Within PBEsol, cubic Sr$_2$HfPbO$_6$ [#225] is found to have a unit cell volume (Z = 4) of 574.4 Å³. Within PET-MAD-S 1.6 (machine-learned potential), cubic Sc$_3$InN$_4$ [#215] is found to have a unit cell volume of 118.4 Å³ and a number of atoms in the cell of 8. tetragonal MoCuAl$_2$ [#123] was studied in MS2, where its unit cell volume (4 atoms) equals 55.40 Å³ and its volume per atom equals 13.85 Å³. Within PBEsol, TaAu [P4/nmm] is found to have a unit cell volume of 68.79 Å³ and a number of atoms in the cell of 4. orthorhombic YCu$_4$Ga [#65] was studied in r²SCAN, where its unit cell volume equals 179.8 Å³ and its number of formula units Z equals 2. Within r²SCAN, MgHgSe2 [Cm] is found to have a unit cell volume of 447.2 Å³, a number of atoms in the cell of 16 and a volume per atom of 27.95 Å³. trigonal Rb$_2$NaCoH$_6$ [#164] was studied in PBEsol, where its unit cell volume equals 163.4 Å³ and its number of formula units Z equals 1. Within B3LYP, cubic SiI$_4$ [#205] (remark: it relaxed far from the starting structure) is found to have a unit cell volume of 8002 Å³ and a number of atoms in the cell of 40. Within BEEF-vdW, monoclinic Y$_2$GaSi [#6] is found to have a unit cell volume (Z = 1) of 91.24 Å³ and a volume per atom of 22.81 Å³. Within EAM (force field), tetragonal MgTiTa [#129] is found to have a unit cell volume of 118.8 Å³, a number of atoms in the cell of 6 and a volume per atom of 19.79 Å³. rhombohedral ZnIn$_4$As$_4$S [#160] was studied in PET-OMat-S (machine-learned potential), where its unit cell volume (hexagonal axes, 30 atoms) equals 839.7 Å³ and its volume per atom equals 27.99 Å³. Within HSE06, orthorhombic In$_3$AlSb$_4$ [#25] is found to have a unit cell volume of 267.9 Å³ and a number of formula units Z of 1. Y2MnRu2 [Immm] was studied in r²SCAN, where its unit cell volume (Z = 2) equals 201.8 Å³. YScTl2Se4 [P2/m] was studied in PBEsol, where its unit cell volume equals 211.2 Å³ and its number of atoms in the cell equals 8. tetragonal Al$_2$CS [#122] was studied in PBEsol, where its unit cell volume equals 242.9 Å³ and its number of formula units Z equals 4. Within r²SCAN, Cs4KBr5 [R-3m] is found to have a unit cell volume (hexagonal axes) of 1384 Å³, a number of atoms in the cell of 30 and a volume per atom of 46.15 Å³.